Computed values

* Ni<sub>2</sub>AlO<sub>2</sub>(BO<sub>3</sub>) in No. 55: r2SCAN+U largest local spin moment inside an integration sphere 1.69 μ_B, avg. spin splitting (VBM − 1 eV to VBM) 0.008 eV, mean spin-splitting energy over the first 1 eV of the unoccupied bands 0.002 eV, energy of the most stable non-altermagnetic spin configuration with respect to the most stable altermagnetic one 1.3 meV per magnetic atom
* V<sub>5</sub>Rh<sub>6</sub>Ge in No. 71: r2SCAN largest local spin moment inside an integration sphere 1.33 μ_B
* TiV<sub>4</sub>Mn in No. 12: r2SCAN largest local spin moment inside an integration sphere 2.36 μ_B
* K2RuTe3O12 in R-3m: r2SCAN largest local spin moment inside an integration sphere 1.14 μ_B